{"formula": "hcp Ag", "sg": "P63/mmc", "case": "-2.4% biaxial strain in the (0001) plane", "xc": "GGA-PBE", "lowest Γ-point phonon frequency excluding acoustic modes (imaginary reported as negative) [cm⁻¹]": 58.95}